Simulation summary

Task: estimate the r²SCAN + SOC result for Sc4Co2CuZn (R-3m).
Answer: spin magnetization 0.08 T